Calculated properties

## Dy2CO (space group C2/c)
DFT (r2SCAN) results
shear modulus of elasticity: 108 GPa
E-modulus: 259 GPa